[DFT-LDA] YIn5O9 (Cm) (remark: doubtful: it includes the strain energy of another functional's geometry): energy of mixing ΔE_mix (reference states: Y2O3 and In2O3, both in space group C2/m) = 0.527 meV/atom